Calculated properties

Within DFT-r2SCAN, orthorhombic AlHfNTi2 in Cmcm, No. 63 is found to have a n(N 2p) per atom summed over filled states of 4.1 and an occupied N 2p band centre relative to EF of -5.23 eV.
Within r2SCAN+rVV10 shifted to the HSE06 gap, monoclinic AgCl8K2Np in P2/m, No. 10 is found to have a calculated E_onset − Eg of 0.18 eV, a direct absorption edge (α = 10 μm⁻¹) of 1.55 eV, a coefficient of direct absorption for 589 nm light of 1.9 per μm and an ideal solar conversion efficiency of a 0.5 micron thick PV cell without phonon-assisted absorption of 24.9 %.
tetragonal Al2CaRh2 in P4/nmm, No. 129 was studied in DFT-r2SCAN, where its enthalpy of formation equals -0.84 eV/atom.
monoclinic F11Hf2NaV in C2/m, No. 12 was studied in r2SCAN+U, where its mean Bader atomic volume of sodium equals 8.4 Å^3, its mean Bader atomic volume of hafnium equals 9.4 Å^3, its mean Bader atomic volume of vanadium equals 10.6 Å^3 and its mean Bader atomic volume of fluorine equals 15.7 Å^3.
C11H10BF2IN2 in P-1 was studied in r2SCAN+rVV10, where its E_hull equals 215 meV atom⁻¹, its crystal binding energy relative to isolated atoms equals 5.06 eV/atom, its ρ equals 2.06 g cm⁻³ and its energy of formation including the spin-orbit interaction equals -0.349 eV/atom.
Within GFN1-xTB (tight binding), β-silicon nitride (under +1.12% shear between [0001] and [11-20]) is found to have a minimum optical phonon frequency ω_min at the Γ point (imaginary modes negative) of 146.1 cm⁻¹.
YGG (yttrium gallium garnet) was studied in DFT-r2SCAN, where its shear modulus of elasticity equals 90 GPa and its tensile modulus equals 230 GPa. In the lab, it shows a shear modulus of 92 GPa (garnet, single crystal, average from measured elastic constants, Brillouin scattering) and a Young's modulus of 235 GPa (garnet, single crystal, average from measured elastic constants, Brillouin scattering).
Within PBEsol on HSE06 bands, electrons in the conduction band of monoclinic sulphur trioxide (SO3) in P2_1/c, No. 14 (remark: The power factor isn't converged with the carriers' mesh of wavevectors) is found to have an all-valley density-of-states mass m_DOS at 300 K of 0.77 m_e, an effective density of states (300 K) of 1.7 ×10¹⁹ per cm³, a modeled Seebeck coefficient at a carrier concentration of 1 × 10¹⁸ cm⁻³ and 300 K of -400 μV/K, a modeled maximum power factor at 300 K of 3.0 μW/(cm K²), an optical dielectric constant of 2.40 and a total dielectric constant (electronic + ionic) of 5.2.